First-principles data

Fe2CuLi7O10 (No. 2) by r2SCAN+U → density 3.77 g/cm³, energy relative to competing phases 64 meV per atom
Ag3Ir(CN)6 (P-31m) by DFT (r2SCAN) → E_form 0.3 eV/atom
TaWN2 (No. 156) by DFT-PBEsol → electronic density of states near the Fermi level (within about 0.2 eV) 0.779 states/eV per atom, Fermi velocity averaged over the Fermi surface 2.578 10⁵ m/s, free-carrier plasma energy averaged over all directions 4.148 eV, bare in-plane plasma frequency ω_p,ab 4.378 eV, ω_p ∥ c 3.644 eV, direction-averaged ρλ 9.297 10⁻¹⁶ Ω m²
Ge4Si3 (Cm), In substituting for Ge (site 4 of 8), 1 in 24 by DFT-PBE → lattice constant a 6.930 angstrom, b 4.001 angstrom, lattice parameter c 22.92 angstrom, mean dopant-site bond length (CN = 4) 2.571 angstrom, atomic volume change ΔΩ/Ω_0 1.104 %
Na2Zr3H4O5 (R3m) by r2SCAN+rVV10 → E_form -2.1 eV/atom
germanium–silicon with 10% silicon content, grown at 900 °C and doped with gallium to 10^20.44 atoms/cm³ and tin to 10^20 atoms/cm³ by r2SCAN → base-10 logarithm of the hole concentration per cm³ 20.44, acceptor level measured from the valence-band edge 0.0116 eV
V2O5 (No. 75), treated as non-magnetic by DFT (r2SCAN) → E_form -2.5 eV/atom; vs experimental value: V2O5 (Pmmn): formation enthalpy -370.6 kcal/mol (298.15 K)
GePdSi (No. 129) by MACE-MPA-0 (machine-learned potential) → softest optical mode frequency at q = 0 (negative if unstable) -143.7 cm⁻¹
Al3Zn (No. 221), wavelength: 200, thickness: 10 by DFT (r2SCAN) → chroma 2, flat-surface absorptance averaged over the solar spectrum 11 %, daylight transmission through a film of thickness 10 nm 7 %, photon-energy span of the hyperbolic band 0.00 eV
Sr4LaRh6P6 (Im-3m) by a learned potential, at 300 K with vibrations, on a structure that the potential relaxed and DFT didn't → mean atomic volume at room temperature from a machine-learned force field with lattice vibrations 18.62 A^3/atom
B3 ZnO, at a pressure of 10 GPa by DFT-PBEsol → B_0 190 GPa; vs experimental value: ZnO (wurtzite, P63mc) at ambient pressure: bulk modulus 142.6 GPa
Sr4In2N (I41/amd) by r2SCAN+rVV10, from the optical spectrum → ω_p,intra 2.09 eV
cubic BaF2 (Fm-3m), (111) surface, 10.9 Å film by WC → surface energy 0.4 J/m2; vs experimental value: surface energy 0.28 J/m² ((111) face, extrapolated to 0 K, cleavage or contact angle)
PbSe (No. 63), atomically thin sheet, 2-layer-thick film by rev-vdW-DF2 → cleavage energy E_cl 0.5 J/m2
NbTi2CN2 (No. 139), in the Ti2VCN2 lattice by DFT (LDA) → calculated E_g 0.0 eV
AgAuS (Cmcm) by PET-OMAD-S (machine-learned potential) → E_form 0.1 eV/atom